Simulation summary

BaSi/Si(110) interface, with La segregated at the interface by r2SCAN with HSE06 band edges (remark: this method failed its lab check) → barrier height ΦBn 0.51 eV, barrier height ΦBp 0.61 eV
MgCaSrAs2 (Cmc21), p-type carriers by r2SCAN with spin–orbit coupling → thermopower at 600 K for a doping level of 1e+18 cm⁻³ 513 μV/K, thermopower at 600 K for a doping level of 1e+19 cm⁻³ 318 μV/K, thermopower at 600 K for a doping level of 1e+20 cm⁻³ 149 μV/K, thermopower at 600 K for a doping level of 1e+21 cm⁻³ 65 μV/K
ZnBeSi2N4 (I-4), Be vacancy, in the growth that favours it most by r2SCAN with HSE06 band edges → defect formation energy ΔHD,q (q = -1, EF = EV) 6.45 eV, defect formation energy ΔHD,q (q = -2, EF = EV) 8.48 eV
TaFeCoNi (Pmmm) by r2SCAN meta-GGA → mean imaginary dielectric constant ε₂ due to interband transitions at wavelengths of 800 to 2500 nm 27
BiGa2Pt3 (Cmcm) by r2SCAN meta-GGA → hyperbolic bandwidth 0.00 eV, mean imaginary dielectric constant ε₂ due to interband transitions at wavelengths of 800 to 2500 nm 54
ordered Sc2Se0.5S2.5 (C2/m), (001) slab, terminated by half a layer of S over S and Sc, from the bulk band edges by HSE06 hybrid DFT → surface EA 5.91 eV
ZnIrCoZr (F-43m) by r2SCAN meta-GGA → average Bader volume of Zr 12.2 Å³, average Bader volume of Co 13.7 Å³, average Bader volume of Ir 21.9 Å³, average Bader volume of Zn 12.0 Å³
Sn4Te5 (P-3m1), (10-10) slab, terminated by Te (out of SnTe2) over SnTe (out of SnTe2) and Sn2Te by r2SCAN+rVV10 → azimuthally averaged tensile surface stress 0.4 N/m